First-principles data

Crystal, Space group, Functional, Distance to the next valence band [eV]
ZnRb2Cs2P2, R-3m, r2SCAN+rVV10, 0.28